{"compound": "Si₃GeSn₂", "space_group": "#156", "system": "-1.5% isotropic strain within the (0001) plane", "method": "DFT-HSE06", "calculated lowest direct bandgap [eV]": 0.624, "energy relative to the unstrained structure [meV atom⁻¹]": 6.147, "mean in-plane stress (negative in compression) [GPa]": -2.623}
{"compound": "MgZn3O4", "space_group": "Cm", "system": "Mg on Zn's site, site 2a at 0.25 0 0.91", "method": "DD-RSH-CAM", "(2+/0) level relative to the valence band maximum [eV]": 0.22, "(2+/0) level's depth below the conduction band minimum [eV]": 4.52}
{"compound": "LaMgNi₄", "space_group": "#216", "method": "DFT-r2SCAN", "atomic volume [A^3/atom]": 14.8}
{"compound": "Nb₄Ru₅Pt", "space_group": "#12", "method": "DFT-r2SCAN", "D(E_F) with spin-orbit interaction [per eV per atom]": 0.58, "cohesion energy calculated with SO coupling [eV atom⁻¹]": 6.46}
{"compound": "C₁₀H₆BrNO₂", "space_group": "#2", "method": "r2SCAN+rVV10 shifted to the HSE06 gap", "refractive index for 589 nm light polarised at an angle of 20° to the a-axis": 1.57, "refractive index for 589 nm light polarised at an angle of 46° to the b-axis": 2.02, "refractive index for 589 nm light polarised at an angle of 49° to the b-axis": 3.14}
{"compound": "LuRhF₆", "space_group": "#225", "method": "DFT-r2SCAN", "Bader volume averaged over Lu sites [Å³]": 11.9, "Bader volume averaged over Rh sites [Å³]": 11.9, "Bader volume averaged over F sites [Å³]": 16.1}
{"compound": "ZrPd₄Au₄", "space_group": "#139", "method": "DFT-r2SCAN", "D(E_F) with spin-orbit interaction [per eV per atom]": 0.24}
{"compound": "Sc₄TiAs₅", "space_group": "#87", "method": "DFT-r2SCAN", "Re ε_r at 633 nm wavelength": 10, "absorptive part ε_2 of the complex permittivity for 633 nm light": 14}